Calculated properties

compound & symmetry & theory & result \\
\hline
tetragonal ErSi$_2$ (erbium silicide) & I4$_1$/amd, tetragonal & DFT (r2SCAN) & elastic constant C$_{11}$ 143 GPa; elastic constant C$_{12}$ 84.5 GPa; elastic constant C$_{13}$ 72.6 GPa; elastic constant C$_{33}$ 121 GPa; elastic constant C$_{44}$ 23.4 GPa; elastic constant C$_{66}$ 75.2 GPa \\
orthorhombic Mn$_2$VSbO$_6$ & Pnma, orthorhombic & r²SCAN+U & net magnetic moment μ 0.00 Bohr magnetons per atom \\
tetragonal CaCo$_2$P$_2$ (calcium cobalt phosphide) & I4/mmm, tetragonal & DFT (r2SCAN) & d(log moment)/d(log volume) 0.44; bulk modulus B 94.5 GPa \\
orthorhombic CaEr$_2$S$_4$ (calcium erbium sulfide) & Pnma, orthorhombic & DFT (r2SCAN) & principal EFG component V$_{zz}$ at the Ca site -0.71 ×10²¹ V/m²; (V$_{xx}$ − V$_{yy}$)/V$_{zz}$ at the Ca site 0.77; Ca quadrupolar coupling constant C$_Q$ (absolute value) 0.699 MHz; frequency of the uppermost Ca NQR line 0.140 MHz \\